We ran r2SCAN on AgPdCa in No. 74 and found that its interband part of Im ε(ω) at a photon energy of 0.5 eV is 24, its interband part of Im ε(ω) at a photon energy of 0.75 eV is 50, its interband part of Im ε(ω) at a photon energy of 1 eV is 51, its interband part of Im ε(ω) at a photon energy of 1.25 eV is 24, its interband part of Im ε(ω) at a photon energy of 1.5 eV is 17 and its interband part of Im ε(ω) at a photon energy of 2 eV is 12.
When I-42d ZnSnSb2(101) on I-42d CdSnAs2(101), fit 2 is calculated with r²SCAN+rVV10, the W_sep is 1.32 J m-2 and the shortest interatomic distance across the interface is 2.45 Å.
When Ag2PSe5 in No. 1 is calculated with r²SCAN+rVV10, the density of states at the Fermi energy is 0.32 per eV per atom.
When La5BaS8 in No. 82 is calculated with MS1, the N(E) within ~0.4 eV of E_F is 0.606 states/eV per atom.
When O vacancy migration in WY6O12 in No. 148 (ion charge: -2, path: the easiest) is calculated with r²SCAN on a learned potential's paths, the E_m is 1.05 eV.
When Ni3CuTe4 in No. 12 is calculated with r²SCAN+rVV10, the formation enthalpy is -0.13 eV/atom.
We ran LDA on Hf2S3 in No. 166 and found that its volume is 19.0 A^3/atom.
We ran r²SCAN+D3(BJ) on AuCaAs in No. 109 (remark: doubtful: it includes the strain energy of another functional's geometry) and found that its formation enthalpy is -0.92 eV/atom.
We ran r²SCAN shifted to the HSE06 gap on K3PH6 in No. 36 and found that its a-axis refractive index at 589 nm is 1.70, its refractive index n_b at 589 nm is 1.77 and its n (E ∥ c, λ = 589 nm) is 1.68.
We ran r²SCAN+rVV10 with HSE06 band edges on the α-CdP2(100)/γ-Bi2MoO6(100) heterojunction and found that its valence band offset of CdP2 with respect to Bi2MoO6 is 2.41 eV and its conduction band offset of CdP2 with respect to Bi2MoO6 is 1.48 eV.
When Ga2WTa2 in No. 127 is calculated with r2SCAN, the abs. cross section per particle volume (small sphere in water, 400–700 nm) is 12 μm²/μm³ and the abs. cross section per particle volume (small sphere in water, 700–1350 nm) is 5.0 μm²/μm³.
When TaGa2AsO8 in No. 65 (biaxial ε_∥ = -2.4%, (010) plane) is calculated with r2SCAN, the min. optical phonon freq. at Γ (imag. as negative) is -93.05 cm-1, the average high-frequency dielectric constant is 4.361 and the n_avg (long-wavelength limit, mean over directions) is 2.088.